Task: estimate the r2SCAN result for AmSbO$_4$ [P2$_1$/c, no. 14].
Answer: CBM effective mass 4.30 m0

Q: What does r²SCAN+rVV10 give for the (114) surface plane of Zr-Ni-Al compound ZrNi$_2$Al$_5$ [I4/mmm, no. 139] (spin-restricted)?
A: The work function is 4.5 eV.

Task: estimate the r2SCAN result for Lu on La's site in amorphous La2O3 (mean over sites, Fermi level at the valence band's top, against hcp Lu and double hcp La) (remark: the same calculation in HSE06 failed its lab check; a learned potential made the glass).
Answer: E$_f$ (q = +1) -0.43 eV, E$_f$ (q = 0) -0.38 eV and E$_f$ (q = -1) 3.03 eV

Task: estimate the r2SCAN result for the Hf-Ti-Zn compound HfTi$_3$Zn$_2$ [P4mm, no. 99].
Answer: shear modulus G 61.5 GPa, modulus of elasticity in tension 158 GPa, lateral contraction ratio ν 0.28, density 7.40 g cm⁻³, bulk modulus under hydrostatic loading 120 GPa and universal elastic anisotropy (A$_U$) 2.4

Task: estimate the r2SCAN result for the Ag-Zn-Ga compound Ag$_3$ZnGa$_2$ [Pmmn, no. 59].
Answer: volume-normalized absorption cross section of a small nanosphere in water (400–700 nm) 9.9 μm²/μm³ and volume-normalized absorption cross section of a small nanosphere in water (700–1350 nm) 2.7 μm²/μm³

Task: estimate the r2SCAN result for the (10$\bar{1}$1) surface plane of D024 Pd$_3$Ti [P6$_3$/mmc, no. 194] (terminated by a half layer of Pd, with TiPd beneath).
Answer: work function 4.6 eV

Q: What does r²SCAN+rVV10 give for NbBi$_7$Sb$_{24}$S$_{48}$ [Cm, no. 8]?
A: The bulk modulus B$_0$ is 32 GPa.

Q: What does PBEsol give for the Ta-Nb-V compound Ta$_4$Nb$_3$V [P4/mmm, no. 123]?
A: The minimum optical phonon frequency ω$_{min}$ at the Γ point (imaginary modes negative) is 39.71 cm⁻¹, the ab-plane electron-phonon resistivity at room temperature is 19.76 μΩ cm, the 300 K lattice-scattering resistivity along c is 24.57 μΩ cm, the e-ph coupling constant is 1.129 and the mean free path l$_e$ of conduction electrons at room temperature is 2.509 nm.

Task: estimate the r2SCAN result for the silver gallium molybdenum oxide AgGaMo2O8 [P-3m1, #164] (remark: has imaginary modes).
Answer: ε$_{inf}$ 3.62, refractive index 1.90, optical birefringence 0.125, normal-incidence reflectance below the band gap 0.097, optical polarizability 19.5 Å³ per formula unit and wavenumber of the highest-lying longitudinal polar phonon 978 cm⁻¹

Task: estimate the HSE06+D3 result for Ca$_3$At$_4$I$_2$ [P$\bar{1}$, no. 2].
Answer: atomic volume 44 Å^3/atom

Q: What does r²SCAN+rVV10 with HSE06 band edges give for P42/mnm GeO2(100) on P-3m1 SrZn2As2(0001)?
A: The valence band discontinuity ΔE$_v$ (positive if higher in the film) is -3.89 eV and the conduction band discontinuity ΔE$_c$ (positive if higher in the film) is -1.23 eV.

Task: estimate the r2SCAN result for the (10$\bar{1}$4) surface plane of Co-Ga compound CoGa [R$\bar{3}$m, no. 166].
Answer: specific surface energy 1.6 J/m^2